Compound, Case, Functional, Remark, Result
zirconium-oxygen glass (33.3 at.% Zr and 66.7 at.% O), "interstitial Zn atom, average over sites", HSE06, this method failed its lab check; a learned potential made the glass, effective correlation energy U for charge state +1 -0.65 eV
Si₃N₄ glass, "interstitial Cu atom, average over sites", HSE06, this method failed its lab check in oxides; a learned potential made the glass, effective correlation energy U for charge state 0 -0.26 eV
"lanthanum-silicon-oxygen glass (18.2 at.% La, 18.2 at.% Si and 63.6 at.% O)", "Ta at the La position, average over sites", HSE06, this method failed its lab check; a learned potential made the glass, effective correlation energy U for charge state +1 0.66 eV; effective correlation energy U for charge state 0 0.21 eV
amorphous SiO2, "interstitial Ti, mean over sites", HSE06, this method failed its lab check; a learned potential made the glass; HSE06 spreads holes too much in silica, effective correlation energy U for charge state +1 0.69 eV
"hafnium-silicon-oxygen glass (16.7 at.% Hf, 16.7 at.% Si and 66.7 at.% O)", "O self-interstitial, average over sites", HSE06, this method failed its lab check; a learned potential made the glass, effective correlation energy U for charge state 0 1.15 eV; effective correlation energy U for charge state -1 -0.21 eV